Calculated properties

Within r²SCAN, BeNi3Si4 (R-3m, no. 166) is found to have a volume of the unit cell (hexagonal axes) of 568.8 Å³, a number of formula units Z of 6 and a volume per atom of 11.85 Å³.

CrB-type HfAl (Cmcm) was studied in GGA-PBE, where its volume of the unit cell equals 152.4 Å³ and its number of atoms in the cell equals 8.

ScGeSe3 (Cmc2_1, no. 36) was studied in rVV10, where its unit-cell volume (Z = 4) equals 497.0 Å³.

trisodium thioantimonite (Na3SbS3) (R3m, no. 160) was studied in r²SCAN, where its volume of the unit cell (hexagonal axes, Z = 3) equals 547.3 Å³.

SrFr2P2O7 (C2/c, no. 15) was studied in r²SCAN, where its unit-cell volume equals 858.7 Å³, its number of atoms in the cell equals 48 and its volume per atom equals 17.89 Å³.

Within PET-MAD-S 1.6 (machine-learned potential), Mg2Sc2RhAg3 (I4/mmm) is found to have a unit cell volume of 578.7 Å³, a number of formula units Z of 4 and a volume per atom of 18.09 Å³.

Within LAK, dolomite CaMg(CO3)2 (R-3) is found to have a unit cell volume (hexagonal axes, 30 atoms) of 320.1 Å³ and a volume per atom of 10.67 Å³.

AlGa4InP6 (P3m1, no. 156) was studied in r²SCAN, where its unit cell volume (Z = 1) equals 253.9 Å³.

Within r²SCAN, TiW3Ni2B4 (Pmm2) is found to have a unit cell volume of 102.2 Å³ and a number of atoms in the cell of 10.

lithium indate (LiInO2) (I4_1/amd, no. 141) was studied in r²SCAN, where its conventional cell volume (16 atoms) equals 174.4 Å³.

GaZr2B (R-3m, no. 166) was studied in r²SCAN, where its volume of the conventional unit cell (hexagonal axes, Z = 3) equals 212.5 Å³.

CuAu-ordered Ga2PAs (P-4m2) was studied in PET-OMAD-S+D3(BJ) (machine-learned potential), where its unit cell volume equals 82.92 Å³ and its number of atoms in the cell equals 4.

Within GGA-PBEsol, PbHgSTe (R3m, no. 160) is found to have a cell volume V (hexagonal axes) of 372.5 Å³ and a number of atoms in the cell of 12.

Within GGA-PBEsol, Na2HCl (P4/mmm, no. 123) is found to have a volume of the conventional unit cell (Z = 1) of 77.27 Å³.

Ge3C4 (C2/m, no. 12) was studied in r²SCAN, where its conventional cell volume (Z = 4) equals 312.7 Å³.

Within vdW-DF-C09, In2CuNaSe4 (Fmm2, no. 42) is found to have a unit cell volume (Z = 4) of 880.0 Å³.

Within PET-OMat-S (machine-learned potential), Zn2Mg4Ba3Sb6 (P31m, no. 157) is found to have a cell volume V of 481.6 Å³ and a number of atoms in the cell of 15.

Within DFT-LDA, WSi5C6 (P3m1, no. 156) is found to have a unit-cell volume of 127.3 Å³ and a number of atoms in the cell of 12.

Bi3AsTe6 (Pm) was studied in r2SCAN+rVV10, where its unit cell volume (Z = 1) equals 334.3 Å³.

Within HISS, Mn4BC (I422, no. 97) is found to have a unit-cell volume (Z = 2) of 97.17 Å³.

Within SevenNet-l3i5 (machine-learned potential), Ru2FeMn3As3 (Amm2, no. 38) is found to have a volume of the conventional unit cell of 256.3 Å³, a number of formula units Z of 2 and a volume per atom of 14.24 Å³.

Al4CuTi5 (P4/m, no. 83) was studied in r²SCAN, where its unit cell volume (Z = 1) equals 157.5 Å³.

TiPbSr2O6 (P4/mmm, no. 123) was studied in DFT-LDA, where its cell volume (Z = 1) equals 133.3 Å³.

Within r²SCAN, niobium diphosphide (NbP2) (C2/m, no. 12) is found to have a cell volume V (12 atoms) of 193.1 Å³ and a volume per atom of 16.09 Å³.

cubic spinel cobalt ferrite was studied in MACE-MPA-0 (machine-learned potential), where its volume of the unit cell (56 atoms) equals 635.7 Å³ and its volume per atom equals 11.35 Å³.

Within GGA-PBE, NaGaP2S7 (C2) is found to have a unit cell volume (22 atoms) of 559.7 Å³.

Within r²SCAN, UO3 (Pm-3m) is found to have a unit-cell volume of 70.96 Å³, a number of formula units Z of 1 and a volume per atom of 17.74 Å³.

Al3AgFe2 (P4/mmm, no. 123) was studied in HSE, where its unit-cell volume (6 atoms) equals 79.28 Å³.

Within GGA-PBEsol, HfBaAs2 (R-3m, no. 166) is found to have a volume of the unit cell (hexagonal axes) of 306.6 Å³, a number of atoms in the cell of 12 and a volume per atom of 25.55 Å³.

Within GGA-PBE, Ba2Ta4O11 (Pm) is found to have a unit-cell volume of 230.2 Å³, a number of atoms in the cell of 17 and a volume per atom of 13.54 Å³.

Ac2SiI2 (R-3m, no. 166) was studied in r2SCAN+rVV10, where its cell volume (hexagonal axes, 15 atoms) equals 617.0 Å³ and its volume per atom equals 41.13 Å³.

In3P3Se4S8 (C2, no. 5) was studied in HSE06+D3, where its cell volume (36 atoms) equals 871.6 Å³.